DFT-r2SCAN gives BiBa₂KO in C2/m a cell volume V (Z = 2) of 314.5 Å³.
DFT-HSE06 gives Ba2Sr2TiGeS8 in Pm a unit-cell volume (Z = 1) of 379.3 Å³ and a volume per atom of 27.09 Å³.
DFT-r2SCAN predicts that Mn₂NbZr in I4/mmm has a volume of the unit cell (8 atoms) of 138.9 Å³ and a volume per atom of 17.36 Å³.
DFT-r2SCAN gives aluminum monotelluride in P6₃/mmc a cell volume of 201.0 Å³, a number of formula units Z of 4 and a volume per atom of 25.12 Å³.
DFT-HSE06 gives stannite-type ZnCu₂GeTe₄ a volume of the unit cell (Z = 2) of 440.1 Å³ and a volume per atom of 27.51 Å³.
DFT-PBE gives Li₃SI in R3 a cell volume (hexagonal axes, Z = 3) of 318.7 Å³.
DFT (LDA) gives BaAlInPo4 in I222 a conventional cell volume of 511.3 Å³ and a number of atoms in the cell of 14.
DFT-r2SCAN gives Mg₃NF₃ in Pm-3m a volume of the unit cell (7 atoms) of 74.41 Å³.
SevenNet-l3i5 (machine-learned potential) predicts that AlGa₃N₄ in P3m1 has a unit cell volume of 91.57 Å³ and a number of atoms in the cell of 8.
DFT-r2SCAN predicts that Ga₈Ir₃Sr₃ in Immm has a unit cell volume (28 atoms) of 553.3 Å³ and a volume per atom of 19.76 Å³.
DFT-r2SCAN predicts that Ni₇PtGe₇Si in Cm has a cell volume (32 atoms) of 433.2 Å³ and a volume per atom of 13.54 Å³.
r2SCAN+rVV10 predicts that Ba6PtTi2O11 in Immm has a unit cell volume (Z = 2) of 631.6 Å³.